{"compound": "amorphous Zn80Ge20 oxide", "method": "r2SCAN+rVV10", "remark": "a learned potential made the glass", "phonon contribution to the entropy at room temperature [k_B per atom]": 2.72, "vibrational zero-point energy [meV/atom]": 63.0}
{"compound": "Si₀.₆₇C₀.₁₃H₀.₂ glass (2.402 g/cm3)", "method": "r2SCAN+rVV10", "remark": "a learned potential made the glass; the alloy has partly unmixed", "phonon contribution to the entropy at room temperature [k_B per atom]": 1.88, "vibrational zero-point energy [meV/atom]": 111}
{"compound": "Al₀.₆La₀.₄O₀.₆₉N₀.₅₄ glass", "method": "r2SCAN+rVV10", "remark": "a learned potential made the glass", "phonon contribution to the entropy at room temperature [k_B per atom]": 2.25, "vibrational zero-point energy [meV/atom]": 74.4}
{"compound": "non-crystalline Ni₄₅Hf₃₁P₂₄", "method": "r2SCAN", "remark": "a learned potential made the glass", "phonon contribution to the entropy at room temperature [k_B per atom]": 3.85, "vibrational zero-point energy [meV/atom]": 36.1}
{"compound": "non-crystalline Fe₄₅Co₃₅B₁₅Zr₅", "method": "r2SCAN", "remark": "a learned potential made the glass", "phonon contribution to the entropy at room temperature [k_B per atom]": 3.21, "vibrational zero-point energy [meV/atom]": 44.9}
{"compound": "In₂O₃-Ga₂O₃-Al₂O₃ glass (21 mol% Ga₂O₃ and 10 mol% Al₂O₃, balance In₂O₃)", "method": "r2SCAN+rVV10", "remark": "a learned potential made the glass", "phonon contribution to the entropy at room temperature [k_B per atom]": 2.56, "vibrational zero-point energy [meV/atom]": 65.2}
{"compound": "non-crystalline Co₅₄Zr₂₀Fe₁₉B₇", "method": "r2SCAN", "remark": "a learned potential made the glass", "phonon contribution to the entropy at room temperature [k_B per atom]": 3.63, "vibrational zero-point energy [meV/atom]": 37.6}
{"compound": "Te₈₀S₁₂Ga₈ glass", "method": "r2SCAN+rVV10", "remark": "a learned potential made the glass; the alloy has partly unmixed", "phonon contribution to the entropy at room temperature [k_B per atom]": 5.77, "vibrational zero-point energy [meV/atom]": 20.6}
{"compound": "Al₂O₃-P₂O₅-SiO₂ glass (molar ratio 50:19.5:30.5)", "method": "r2SCAN+rVV10", "remark": "a learned potential made the glass", "phonon contribution to the entropy at room temperature [k_B per atom]": 1.67, "vibrational zero-point energy [meV/atom]": 99.1}
{"compound": "HfO₀.₉₄N₀.₇₁ glass", "method": "r2SCAN+rVV10", "remark": "a learned potential made the glass", "phonon contribution to the entropy at room temperature [k_B per atom]": 2.51, "vibrational zero-point energy [meV/atom]": 67.5}
{"compound": "B₇₇C₁₂N₅Si₆ glass (1.938 g/cm3)", "method": "r2SCAN+rVV10", "remark": "a learned potential made the glass", "phonon contribution to the entropy at room temperature [k_B per atom]": 1.055, "vibrational zero-point energy [meV/atom]": 116}
{"compound": "SiO₂-BaO-B₂O₃ glass (molar ratio 57.1:33:9.9)", "method": "r2SCAN+rVV10", "remark": "a learned potential made the glass", "phonon contribution to the entropy at room temperature [k_B per atom]": 2.25, "vibrational zero-point energy [meV/atom]": 93.4}